Computed values

Li2IrPdN [P4/mmm], 193Ir Mössbauer spectrum by DFT (r2SCAN) → Ir Mössbauer shift δ (w.r.t. Ir metal) 0.91 mm/s
SrIrSiO₆ [P312], 193Ir Mössbauer resonance by DFT (r2SCAN) → Ir Mössbauer shift δ (w.r.t. Ir metal) 0.77 mm/s
Ba₂RhIrGe₂ (barium rhodium iridium germanide) [P4̄m2], 193Ir Mössbauer resonance by r2SCAN+rVV10 → Ir Mössbauer shift δ (w.r.t. Ir metal) -0.22 mm/s
IrPtAl2 [P4/mmm], 193Ir Mössbauer spectrum by DFT (r2SCAN) → Ir Mössbauer shift δ (w.r.t. Ir metal) -0.57 mm/s
BaMg2IrGa [P4/mmm], 193Ir Mössbauer spectrum by DFT (r2SCAN) → Ir Mössbauer shift δ (w.r.t. Ir metal) 0.52 mm/s
MgIrGa intermetallic [I4mm], 193Ir Mössbauer resonance by DFT (r2SCAN) → Ir Mössbauer shift δ (w.r.t. Ir metal) -0.61 mm/s
Dy5Ir4Si10 [P4/mbm], 193Ir Mössbauer spectrum by DFT (r2SCAN) → Ir Mössbauer shift δ (w.r.t. Ir metal) 0.52 mm/s
ScIrGa3 [Pm-3m], 193Ir Mössbauer spectrum by DFT (r2SCAN) → Ir Mössbauer shift δ (w.r.t. Ir metal) -0.27 mm/s
IrZnGe (iridium zinc germanide) [P4/nmm], 193Ir Mössbauer resonance by DFT (r2SCAN) → Ir Mössbauer shift δ (w.r.t. Ir metal) -0.75 mm/s
Cr2RhIr [Pmm2], 193Ir Mössbauer spectrum by DFT (r2SCAN) → Ir Mössbauer shift δ (w.r.t. Ir metal) 1.20 mm/s